Simulation summary

According to r2SCAN meta-GGA, tetragonal MnRh2Cu in P4/mmm, no. 123 has a net magnetization of 1.02 μ_B/atom.
At the r2SCAN+U level, Eu2NiMnO6 double perovskite shows an effective hole mass along a direction tilted 9° from the normal to the a–b plane of 1.3 m₀, an effective mass of holes at 9° to the a-axis of 2.0 m₀ and a b-axis hole mass mh,b of 2.0 m₀.
According to r2SCAN+U, tetragonal AlMoO(PO4)2 in P4/ncc, no. 130 has an EFG Vzz (Al) of -0.045 ×10²¹ V/m², an asymmetry parameter of the electric field gradient at Al of 0.00, a magnitude of the Al quadrupole coupling constant of 0.161 MHz, a highest-frequency Al NQR line of 0.048 MHz, an EFG Vzz (Mo) of 21.7 ×10²¹ V/m² and an asymmetry parameter of the electric field gradient at Mo of 0.00.
At the r2SCAN+rVV10 with HSE06 band edges level, a Li atom occupying a Ca lattice site in monoclinic Ca6Sb2AsP in P21/c, no. 14 (Wyckoff position 4e at (0.37, 0.05, 0.25)) (remark: further charges may be stable) shows an E(0/−) - E_VBM of 0.30 eV and an E_CBM - E(0/−) of 1.39 eV.
According to DFT-LDA, Na2AgAuF8 in Fmmm (remark: doubtful: it includes the strain energy of another functional's geometry) has a formation energy of -1.88 eV atom⁻¹.
According to r2SCAN meta-GGA, Tl2CuAsO4 in P21 has an energy separation ΔE to the next valence band of 0.47 eV.
According to HSE06 hybrid DFT, trigonal YScIrO6 in P-31c, no. 163 has a calculated smallest direct gap of 1.79 eV.
According to r2SCAN meta-GGA, orthorhombic Sr4PtCu3 in Pmm2, no. 25 has a K0 of 34 GPa.
At the r2SCAN+rVV10 with HSE06 band edges level, the Se vacancy in orthorhombic Mg2CdSeS2 in Cmc21, no. 36 (growth conditions giving the lowest defect formation energy) shows a ΔEf(q = +2) with the Fermi energy at the VBM of -1.33 eV, a ΔEf(q = +1) with the Fermi energy at the VBM of 0.63 eV, a ΔEf(q = 0) with the Fermi energy at the VBM of 1.93 eV, a ΔEf(q = -1) with the Fermi energy at the VBM of 5.48 eV and a ΔEf(q = -2) with the Fermi energy at the VBM of 9.21 eV.
According to r2SCAN+rVV10, rhombohedral CsAcPo2 in R-3m, no. 166 has a formation energy of -1.53 eV atom⁻¹.
According to r2SCAN with HSE06 band edges, a Ga antisite on the Si site in SrGa2Si2O8 feldspar (8f site at (0.14, 0.42, 0.9)) (remark: From another starting structure this defect rearranged the whole cell, so a lower form exists, its energies are upper limits, and its levels may be wrong) has a number of unpaired spins in charge state +2 of 1, a number of unpaired spins in charge state +1 of 0.00, a number of unpaired spins in charge state 0 of 1 and a number of unpaired spins in charge state -1 of 0.00.
At the r2SCAN+rVV10 level, orthorhombic AgCuSn2Se4 in Fmm2, no. 42 shows an EFG Vzz (Sn) of -3.58 ×10²¹ V/m² and an asymmetry parameter of the electric field gradient at Sn of 0.89.
At the HSE06 hybrid DFT level, a N self-interstitial in melt-quenched amorphous Al50N50 (arithmetic mean over sites) (remark: this method missed its lab check in oxides; a learned potential made the glass; only 2 of 6 sites gave a value) shows a vertical charge transition level above the VBM, charge 0 to +1 of 0.02 eV and an Ec − E_vert(0→+1) of 3.44 eV.
According to r2SCAN meta-GGA, monoclinic CuAs2O6 in C2/m, no. 12 has a copper phonon band centre of 175 1/cm, an arsenic phonon band centre of 317 1/cm and an oxygen phonon band centre of 521 1/cm.
At the r2SCAN meta-GGA level, tetragonal vanadium monoboride (VB) in I41/amd, no. 141 shows an absorptive part of the interband relative permittivity at 3 eV of 16 and an absorptive part of the interband relative permittivity at 5 eV of 10.
According to r2SCAN meta-GGA, tetragonal MgZrN2 in I41/amd, no. 141 has a lowest zone-center optical phonon frequency (negative if imaginary) of 175.8 1/cm.
According to r2SCAN with HSE06 band edges, Sn on InAlP2(110) (remark: this method failed a lab check: a barrier's change between two contacts on one III–V crystal; this method failed a lab check: a barrier's change between two nitrides or other such compounds on Si or Ge) has a ΦBn of 1.10 eV and a ΦBp of 1.13 eV.
At the r2SCAN meta-GGA level, orthorhombic BaPdScS3 in Cmcm, no. 63 shows a Young modulus of 67.2 GPa, a Poisson's ratio ν of 0.32, a crystallographic density Dx of 4.86 g/cm3, a hydrostatic bulk modulus of 63.4 GPa and a Pugh ratio (K/G) of 2.50.
At the r2SCAN+rVV10 level, the (01-12) surface of LaY2ScSe6 in R3 (ending in Se over Se and Y, from the bulk band edges) shows a surface ionisation energy of 5.70 eV.
According to GGA-PBEsol, tetragonal CsLi2F3 in I4/mmm, no. 139 has a total (electronic + ionic) dielectric constant of 11.9.
At the r2SCAN meta-GGA level, YPtAu in Cmcm shows a formation energy of -1.03 eV atom⁻¹.
According to r2SCAN meta-GGA, tetragonal LaTiSn in P4/nmm, no. 129 has a PDOS(EF) of lanthanum 5d orbitals per eV per atom of La of 0.55, a PDOS(EF) of lanthanum 4f orbitals per eV per atom of La of 0.040, a PDOS(EF) of titanium 3d orbitals per eV per atom of Ti of 0.94, a PDOS(EF) of tin 5s orbitals per eV per atom of Sn of 0.010 and a PDOS(EF) of tin 5p orbitals per eV per atom of Sn of 0.14.
According to HSE12s, monoclinic Y3Co2Sn3 in C2/m, no. 12 has a calculated bandgap energy of 0.00 eV.
At the HSE06 hybrid DFT level, an Y atom occupying a Hf lattice site complexed with an In atom occupying a Hf lattice site in monoclinic hafnium dioxide in P21/c, no. 14 (remark: the host may rearrange around In_Hf–Y_Hf(0); the host may rearrange around In_Hf(+1); the host may rearrange around Y_Hf(+1)) shows a complex binding energy for Fermi level at the host's own trapped hole's level (positive = bound) of 0.76 eV.
At the r2SCAN+U level, triclinic TlFePaO5 in P-1, no. 2 shows an E_hull of 165 meV/atom, a crystallographic density Dx of 7.41 g/cm3 and a heat of formation with spin-orbit effects included of -2.314 eV atom⁻¹.
According to r2SCAN meta-GGA, LaRuGa6 in P4/mmm has a real part of the dielectric constant at a wavelength of 633 nm of -0.75 and an imaginary part of the relative permittivity at 633 nm of 17.
At the GGA-PBEsol level, trigonal Hf5TaSiC3 in P3m1, no. 156 (remark: doubtful: two programs disagree under PBEsol) shows an optical constant k at λ = 589 nm of 3.258 and an optical constant k at λ = 193 nm of 2.009.
According to r2SCAN meta-GGA, CsCl-type EuCd has an average volume per atom of 29.8 Å³/atom.
At the r2SCAN+U+rVV10 level, monoclinic MnPdO4(100) in C2/m, no. 12 (top layer 2 O, then MnPd) shows a work of cleavage of 25.7 meV Å⁻² and a half the trace of the surface stress tensor (tensile positive) of 0.2 N/m.
According to r2SCAN meta-GGA, MgZrMoO6 in P42nm has an E_hull of 105 meV/atom, a cohesion energy of 6.15 eV atom⁻¹ and a crystallographic density Dx of 4.90 g/cm3.
According to WC, monoclinic AuBiO2 in P21/m, no. 11 has a calculated Eg (direct) of 1.484 eV.
At the GGA-PBEsol level, trigonal Hf2NbC3 in P-3m1, no. 164 (+0.8% strain applied along the [0001] axis) shows an average volume per atom of 11.8 Å³/atom.